{"formula": "Cd2TeSe", "sg": "Cmmm", "xc": "HSE", "magnetic moment [μB per formula unit]": 0.00}
{"formula": "CaPdSi3", "sg": "I4mm", "xc": "r²SCAN", "total spin moment [μB per formula unit]": 0.00}
{"formula": "CsPd2Rh2O8", "sg": "C2/m", "xc": "r²SCAN", "net magnetic moment [μB/formula unit]": 0.00}
{"formula": "Sc3AgS", "sg": "Cmcm", "xc": "r²SCAN", "total moment μ_tot [μB per formula unit]": 0.00}
{"formula": "K2NiF4-type K2CoF4", "xc": "r²SCAN", "remark": "other calculations of this phase find no net moment", "total magnetic moment [μB/formula unit]": 3.00}
{"formula": "quadruple perovskite PrCu3Mn4O12", "sg": "Im-3", "xc": "r²SCAN", "remark": "4f moments left out; the magnetic order is undecided", "total magnetic moment [μB/formula unit]": 10.0}
{"formula": "Na3LiCd2Ge2Se8", "sg": "P-4", "xc": "r2SCAN+rVV10", "magnetic moment [μB/formula unit]": 0.00}
{"formula": "NiP8", "sg": "Cm", "xc": "r2SCAN+rVV10", "total magnetic moment per formula unit [μB]": 0.00}